## Na2S3 in C2/c
r2SCAN+rVV10 results
volume of the conventional unit cell: 878.4 Å³
number of formula units Z: 8

## Cu1 Li2 Mn3 P3 in Pmmn
r²SCAN results
unit cell volume (Z = 2): 279.5 Å³

## GdMnGe in Pnma
r²SCAN results
cell volume V: 245.5 Å³
number of formula units Z: 4
volume per atom: 20.46 Å³

## La3 O10 U2 in Cm
r2SCAN+U results
volume of the unit cell (Z = 2): 425.4 Å³

## Cs3RbH4 in Pm-3m
r²SCAN results
conventional cell volume (8 atoms): 248.5 Å³

## C4 Fe3 Lu1 Mn1 Sc1 in C2
HSE06 results
conventional cell volume: 208.0 Å³
number of formula units Z: 2
volume per atom: 10.40 Å³

## Al3 As1 P1 Sb1 in P3m1
PBE0 results
cell volume (12 atoms): 288.0 Å³
volume per atom: 24.00 Å³

## lithium platinate in C2/m
r2SCAN+D3(BJ) results
volume of the unit cell (Z = 4): 218.3 Å³
volume per atom: 9.096 Å³

## Mg1 O4 Sc2 in R3m
rigid-ion Morse (force field) results
unit-cell volume (hexagonal axes): 263.1 Å³
number of atoms in the cell: 21

## Cu8 O7 in I-4m2
r2SCAN+U results
unit-cell volume (Z = 2): 337.2 Å³

## S2 Sc2 Se2 Sn1 in Cm
HISS results
unit cell volume: 350.4 Å³
number of formula units Z: 2

## Mn1 Mo1 O6 Sr2 in P4/mmm
LDA results
unit-cell volume: 113.8 Å³
number of formula units Z: 1